Formula & Space group & Theory & Remark & Result \\
\hline
Sr2LuBiO6 & P21/c & DFT-HSE06 & - & volume of the unit cell 289.0 Å³; number of atoms in the cell 20; volume per atom 14.45 Å³ \\
trigonal NaBe2F5 & No. 150 & r2SCAN+rVV10 & - & cell volume (Z = 1) 82.88 Å³ \\
PbZn2SeTe2 & Cm & DFT-PBEsol & - & unit cell volume 365.3 Å³; number of formula units Z 2 \\
cubic LiYAuGa & No. 216 & DFT-r2SCAN & - & volume of the unit cell 291.8 Å³; number of atoms in the cell 16; volume per atom 18.24 Å³ \\
rhombohedral LaRhH6 & No. 166 & MACE-MPA-0 (machine-learned potential) & - & cell volume (hexagonal axes, Z = 3) 226.7 Å³ \\
monoclinic PdNi3Sn2Si2 & No. 6 & DFT-PBEsol & - & conventional cell volume 120.3 Å³; number of atoms in the cell 8 \\
tetragonal ThNiSi & No. 109 & BEEF-vdW & - & conventional cell volume 235.4 Å³; number of atoms in the cell 12 \\
tetragonal diiron carbide & No. 136 & DFT-PBE & - & volume of the conventional unit cell (6 atoms) 57.96 Å³ \\
monoclinic Cr5Te8 & No. 12 & DFT-PBE & - & unit cell volume 661.2 Å³; number of atoms in the cell 26; volume per atom 25.43 Å³ \\
tetragonal Sc2Pd2Sn & No. 127 & DFT-r2SCAN & - & cell volume V (10 atoms) 189.4 Å³ \\
hexagonal Mg5Co & No. 194 & DFT-r2SCAN & - & volume of the conventional unit cell (12 atoms) 245.0 Å³ \\
orthorhombic Y2PtAuGa4 & No. 38 & DFT-r2SCAN & - & unit cell volume (16 atoms) 297.4 Å³ \\
tetragonal Si5C3Ge2 & No. 119 & SevenNet-0 (machine-learned potential) & doubtful: it relaxed to a cell whose proportions differ from the given one's by over 8% & conventional cell volume (Z = 2) 280.2 Å³ \\
Ca3Nd2Zn7 & Pbcm & DFT-r2SCAN & - & unit cell volume 1122 Å³; number of atoms in the cell 48; volume per atom 23.38 Å³ \\
tetragonal LaCdIn2Al4 & No. 123 & DFT-PBEsol & - & cell volume (8 atoms) 181.7 Å³ \\
trigonal AlBAs2 & No. 164 & PBE+D3(BJ) & - & volume of the conventional unit cell 139.1 Å³; number of formula units Z 2 \\
orthorhombic K2PdO2 & No. 71 & DFT-r2SCAN & - & unit cell volume 161.0 Å³; number of formula units Z 2; volume per atom 16.10 Å³ \\
monoclinic LaV(PO4)2 & No. 12 & r2SCAN+U & - & unit cell volume 307.9 Å³; number of formula units Z 2 \\
orthorhombic VNbC2 & No. 74 & PET-OMAD-S (machine-learned potential) & - & volume of the conventional unit cell 318.7 Å³; number of formula units Z 8 \\
orthorhombic NbPt2 & No. 71 & DFT-HSE06 & - & unit cell volume 93.80 Å³; number of atoms in the cell 6; volume per atom 15.63 Å³ \\
monoclinic ZrHfS3Se & No. 8 & rev-vdW-DF2 & - & volume of the conventional unit cell 550.6 Å³; number of formula units Z 4 \\
tetragonal La5As4Bi & No. 139 & DFT-PBEsol & - & conventional cell volume 597.3 Å³; number of atoms in the cell 20 \\
monoclinic Sc6SnGeTe4 & No. 12 & SevenNet-l3i5 (machine-learned potential) & - & volume of the unit cell 618.8 Å³; number of atoms in the cell 24; volume per atom 25.78 Å³ \\
Pt3AuCd4 & P4/mmm & BEEF-vdW & - & unit cell volume 148.4 Å³; number of atoms in the cell 8; volume per atom 18.55 Å³ \\
Y2Pd8GaAl & Cmmm & DFT-PBEsol & - & volume of the conventional unit cell 408.4 Å³; number of formula units Z 2; volume per atom 17.02 Å³ \\
Nb4FeSi & P4/mcc & DFT-PBE & - & unit cell volume 194.0 Å³; number of formula units Z 2 \\
orthorhombic Pb2SbNbO6 & No. 25 & DFT-r2SCAN & - & unit-cell volume 166.1 Å³; number of formula units Z 1; volume per atom 16.61 Å³ \\
orthorhombic P4Se5 & No. 33 & r2SCAN+D4 & - & unit cell volume 971.6 Å³; number of atoms in the cell 36 \\
monoclinic Ba2CdB2O6 & No. 12 & r2SCAN+rVV10 & - & unit cell volume 295.2 Å³; number of atoms in the cell 22 \\
CuPd5 & R32 & PET-OMat-S (machine-learned potential) & - & unit-cell volume (hexagonal axes, Z = 3) 267.2 Å³; volume per atom 14.84 Å³ \\
In4GaAl2Sb7 & R3m & DFT-PBE & - & conventional cell volume (hexagonal axes) 1417 Å³; number of atoms in the cell 42 \\
rhombohedral Hf5Bi2N3 & No. 166 & DFT-r2SCAN & - & cell volume V (hexagonal axes, 30 atoms) 483.7 Å³ \\